DFT results

B1 sodium fluoride / r2SCANh / Debye temperature: 508 K [experimental value: Debye temperature 492 K (cubic, single crystal)]